DFT results

When PbRuO4 [Cmmm] is calculated with vdW-DF-cx, the unit cell volume (Z = 2) is 155.1 Å³. We ran DFT (PBE) on N2 Ru1 V1 [No. 187] and found that its unit-cell volume is 37.61 Å³, its number of formula units Z is 1 and its volume per atom is 9.403 Å³. We ran DFT (PBEsol) on Al1 Pt1 Zr1 [No. 189] and found that its volume of the conventional unit cell is 156.9 Å³ and its number of atoms in the cell is 9. We ran HSE06 hybrid DFT on defect chalcopyrite HgAl2Se4 [I-4] and found that its unit cell volume is 366.2 Å³ and its number of formula units Z is 2. When cubic perovskite SrTiO₃ is calculated with AM05, the cell volume is 59.34 Å³ and the number of atoms in the cell is 5. When CaAl2Ge2O8 [P-1] is calculated with r2SCAN+rVV10, the unit cell volume (52 atoms) is 705.6 Å³ and the volume per atom is 13.57 Å³. We ran DFT-LDA on Mg5 S1 Te4 [No. 160] and found that its volume of the conventional unit cell (hexagonal axes) is 905.6 Å³ and its number of formula units Z is 3. When Ni1 Pt1 Si1 [No. 216] is calculated with PET-OMat-S (machine-learned potential), the unit cell volume (Z = 4) is 176.8 Å³ and the volume per atom is 14.74 Å³. We ran r2SCAN meta-GGA on Al5 B4 Mo4 Ni3 [No. 25] and found that its cell volume V (16 atoms) is 184.5 Å³. When La8 Mg2 P3 S6 [No. 166] is calculated with r2SCAN+rVV10, the volume of the unit cell (hexagonal axes, 57 atoms) is 1406 Å³. When Ag2Cd(CN)4 [P2/m] is calculated with r2SCAN meta-GGA, the unit cell volume is 198.9 Å³, the number of atoms in the cell is 11 and the volume per atom is 18.08 Å³. When Sc8Pt4Cu2ZnCd [P2/m] is calculated with r2SCAN meta-GGA, the volume of the conventional unit cell is 287.5 Å³, the number of formula units Z is 1 and the volume per atom is 17.97 Å³. When Ge3 Y2 Zn1 [No. 62] is calculated with r2SCAN meta-GGA, the cell volume is 502.6 Å³, the number of formula units Z is 4 and the volume per atom is 20.94 Å³. When NiAs-type ScTe is calculated with DFT (PBEsol), the volume of the conventional unit cell is 98.58 Å³ and the number of atoms in the cell is 4. When Hg1 Mn3 O7 [No. 2] is calculated with r2SCAN+U, the unit-cell volume (Z = 2) is 265.1 Å³. We ran MACE-MPA-0 (machine-learned potential) on Mg1 N4 Zr3 [No. 139] and found that its conventional cell volume (16 atoms) is 188.9 Å³ and its volume per atom is 11.80 Å³. When Al1 Co4 Fe1 [No. 12] is calculated with r2SCAN meta-GGA, the volume of the unit cell (Z = 2) is 136.7 Å³. When C4 Cr1 Hf2 Zr1 [No. 12] is calculated with DFT (PBE), the unit-cell volume is 188.4 Å³ and the number of atoms in the cell is 16. When B4N3P [Imm2] is calculated with PBE+D3(BJ), the unit cell volume (16 atoms) is 168.6 Å³ and the volume per atom is 10.54 Å³. We ran DFT (PBE) on ordered Sc₀.₈In₀.₂N [No. 166] and found that its cell volume V (hexagonal axes) is 355.0 Å³ and its number of atoms in the cell is 30. We ran r2SCAN meta-GGA on Ca3CuZn2 [Pnma] and found that its unit cell volume is 617.8 Å³, its number of atoms in the cell is 24 and its volume per atom is 25.74 Å³. When F5 Fe1 V1 [No. 136] is calculated with r2SCAN+U, the unit cell volume (28 atoms) is 358.4 Å³. We ran r2SCAN+D3(BJ)-ATM on Ga1 O3 Y1 [No. 54] and found that its unit cell volume (20 atoms) is 249.6 Å³. When kesterite Cu₂ZnSiTe₄ is calculated with MACE-MPA-0 (machine-learned potential), the unit cell volume (Z = 2) is 441.4 Å³. We ran r2SCAN meta-GGA on Hf3 Mg2 N2 [No. 166] and found that its volume of the unit cell (hexagonal axes, 21 atoms) is 340.8 Å³. When Cu2 Mg1 S1 Te3 Ti1 [No. 8] is calculated with PET-OMat-S (machine-learned potential), the unit cell volume is 424.7 Å³ and the number of atoms in the cell is 16. We ran r2SCAN meta-GGA on As1 Ge1 [No. 160] and found that its unit-cell volume (hexagonal axes, Z = 9) is 417.4 Å³. When Mn3 Ni1 Ta1 Zr1 [No. 160] is calculated with r2SCAN meta-GGA, the unit-cell volume (hexagonal axes, Z = 3) is 271.8 Å³ and the volume per atom is 15.10 Å³. We ran DFT (PBEsol) on Ge2 Lu2 Nb1 Ti1 [No. 115] and found that its conventional cell volume (Z = 1) is 116.6 Å³. We ran r2SCAN meta-GGA on C4 N4 Pt1 Zn1 [No. 132] and found that its unit-cell volume is 385.6 Å³ and its number of atoms in the cell is 20. When Ba4 In5 [No. 194] is calculated with r2SCAN meta-GGA, the unit cell volume is 662.6 Å³, the number of formula units Z is 2 and the volume per atom is 36.81 Å³. We ran r2SCAN meta-GGA on Bi15 O48 Ti12 Y1 [No. 1] and found that its unit-cell volume is 975.8 Å³ and its number of atoms in the cell is 76.